Computed values

1. LaZnAl (space group P4/nmm): revTPSS cell volume V (Z = 2) 133.3 Å³
2. LiSr4B3N6 (space group Im-3m): SOGGA11-X unit cell volume (Z = 2) 419.6 Å³
3. TaRuCu (space group I4mm): optB88-vdW cell volume V (6 atoms) 88.75 Å³
4. YAlSe3 (space group Pm): r2SCAN+rVV10 unit cell volume (Z = 2) 277.5 Å³
5. lanthanum ferrite perovskite (space group Pnma): PBE0 unit-cell volume 242.2 Å³, number of formula units Z 4
6. CsKSe (space group P4/nmm): SevenNet-0 (machine-learned potential) cell volume V 246.4 Å³, number of atoms in the cell 6, volume per atom 41.06 Å³
7. ThCuAsO (space group P4/nmm): MACE-MPA-0 (machine-learned potential) unit-cell volume 132.7 Å³, number of atoms in the cell 8
8. Cs4Pb9 (space group I4mm): r2SCAN unit cell volume (26 atoms) 1241 Å³
9. WN (space group Cmcm): r2SCAN cell volume V (Z = 8) 161.7 Å³
10. Zr12In2BiSb (space group Fm-3): PET-MAD-S 1.6 (machine-learned potential) conventional cell volume 1451 Å³, number of formula units Z 4
11. half-Heusler NbIrGe (space group F-43m): r2SCAN volume of the unit cell (Z = 4) 214.7 Å³
12. Hf2InC (space group R-3m): SCAN+rVV10 volume of the unit cell (hexagonal axes, Z = 3) 205.2 Å³